compound & space group & system & method & remark & result \\
\hline
Zr5SSe9 & P3m1 & - & DFT (r2SCAN) & doubtful: it includes the strain energy of another functional's geometry & E_form -1.60 eV/atom \\
monoclinic Ni2O(SO4) & C2/m, #12 & - & r2SCAN+U & - & net spin moment 0.00 μB per atom \\
film of rock-salt KI(110) on half-Heusler LiAlGe(110) & - & - & r2SCAN+rVV10 with HSE06 band edges & - & valence-band offset (KI minus LiAlGe) -2.78 eV; conduction-band offset (KI minus LiAlGe) 1.60 eV \\
orthorhombic Pt2ZrIn & Pmmn, #59 & - & DFT (r2SCAN) & - & bare intraband plasma frequency ħω_p 4.08 eV; lowest bare plasma energy over all polarisations 3.27 eV; lowest plasmon energy 12.95 eV; solar absorptance of an opaque sample 45 %; VLT (10 nm film) 24 %; width of the hyperbolic frequency range 0.00 eV \\
rhombohedral SmAl3(BO3)4 & R32, #155 & - & DFT (r2SCAN) & - & shear elastic modulus 88 GPa; modulus of elasticity in tension 231 GPa \\
LiCoSi2O6 & R3 & - & GW (G0W0 from HSE06) & - & calculated Eg^dir 5.759 eV \\
tetragonal MoO2(100) grown on orthorhombic Sr3Sn2O7(100) & - & - & r2SCAN+rVV10 & this method failed a lab check: work of separation & work of separation W_sep 0.438 J/m2 \\
tetragonal BaPd4BiP2 & P4/mmm, #123 & - & DFT (r2SCAN) & - & imaginary part of the interband dielectric function at 0.5 eV 31; imaginary part of the interband dielectric function at 0.75 eV 19; imaginary part of the interband dielectric function at 1 eV 18; imaginary part of the interband dielectric function at 1.25 eV 24; imaginary part of the interband dielectric function at 1.5 eV 25; imaginary part of the interband dielectric function at 2 eV 12 \\
orthorhombic ordered Mg0.5Cd0.5Te & Pmc2_1, #26 & v_Mg defect & hybrid DFT (HSE06) & further charges may be stable & transition level (2+/0) above Ev 0.48 eV; transition level (2+/0) below Ec 1.93 eV; transition level (0/2-) above Ev 0.90 eV; transition level (0/2-) below Ec 1.51 eV \\
monoclinic In5Ga2P5As2 & Cm, #8 & - & hybrid DFT (HSE06) & - & calculated max. energy gap near EF 0.905 eV; calculated HOMO-LUMO gap 0.905 eV \\
orthorhombic OsCl3F & Pmma, #51 & - & r2SCAN+rVV10 & - & E_hull 8 meV/atom; cohesive energy 3.67 eV/atom; mass per unit volume 5.12 g/cc; ΔEf with SOC -0.984 eV/atom \\
rhombohedral CsTmS2 & R-3m, #166 & p-type transport & hybrid DFT (HSE06) & - & S (900 K, doping 1e+18 cm⁻³) 741 uV/K; S (900 K, doping 1e+19 cm⁻³) 543 uV/K; S (900 K, doping 1e+20 cm⁻³) 348 uV/K; S (900 K, doping 1e+21 cm⁻³) 175 uV/K \\
beta-magnesium silver antimonide & - & p-type transport & HSE06 with spin–orbit coupling & - & S (600 K, doping 1e+18 cm⁻³) 12 uV/K; S (600 K, doping 1e+19 cm⁻³) 12 uV/K; S (600 K, doping 1e+20 cm⁻³) 13 uV/K; S (600 K, doping 1e+21 cm⁻³) 18 uV/K \\
cubic ordered PtAl0.25Ga0.75Ge & P-43m, #215 & - & MACE-MPA-0 (machine-learned potential) & - & lowest optical-branch frequency at the BZ center (negative for an imaginary mode) 66.71 cm⁻¹ \\
orthorhombic Sc2HfCo & Cmcm, #63 & - & DFT (r2SCAN) & - & highest spin moment in any atom-centred sphere 0.52 μ_B \\
orthorhombic ordered MgSe0.8S0.2 & Immm, #71 & F_S defect, in the growth environment that most promotes this defect & r2SCAN with HSE06 band edges & further charges may be stable & formation energy in the +1 charge state with the Fermi level at the valence band maximum -1.08 eV; formation energy in the -1 charge state with the Fermi level at the valence band maximum 4.80 eV \\
orthorhombic Cs4Mg3H10 & Cmce, #64 & - & DFT (r2SCAN) & - & volume per atom 18.5 Å³/atom \\
orthorhombic Ti2Zn3Ga3 & Pmmm, #47 & - & DFT (r2SCAN) & - & Ti 3d orbital occupancy per atom 3.3; mean energy of the filled titanium 3d states measured from the Fermi level -1.72 eV; Zn 3d orbital occupancy per atom 9.9; mean energy of the filled zinc 3d states measured from the Fermi level -7.67 eV; Ga 4s orbital occupancy per atom 1.2; mean energy of the filled gallium 4s states measured from the Fermi level -6.93 eV \\
orthorhombic SnB4S7 & Pmn2_1, #31 & temperature: 600 K & DFT (r2SCAN) & - & frequency ω at which the normalized cumulative κL of 100 nm grains reaches 50% 129 cm⁻¹; frequency ω at which the normalized cumulative κL of 100 nm grains reaches 90% 338 cm⁻¹ \\
orthorhombic SrPb2SnCl8 & Pmmm, #47 & - & r2SCAN+rVV10 & - & b-axis hole effective mass 1.2 m0; mh* (∥ a) 3.7 m0; hole effective mass along [001] 24 m0 \\
TaNiTe5 & Cmcm & - & rVV10 & - & K0 36 GPa \\
NaNd5Se8 & I-4 & - & r2SCAN+rVV10 & - & E_form -2.15 eV/atom \\
cubic Fe2MoAl & Fm-3m, #225 & - & DFT (r2SCAN) & - & reflectance at 450 nm 58 %; reflectance at 550 nm 53 %; reflectance at 633 nm 56 %; reflectance at 650 nm 56 % \\
trigonal RhPt2Ga2 & P-3m1, #164 & - & DFT (r2SCAN) & - & bare intraband plasma frequency ħω_p 5.27 eV; lowest bare plasma energy over all polarisations 4.70 eV; lowest plasmon energy 20.02 eV; −ε1/ε2 at 633 nm 0.17; solar absorptance of an opaque sample 41 %; VLT (10 nm film) 24 % \\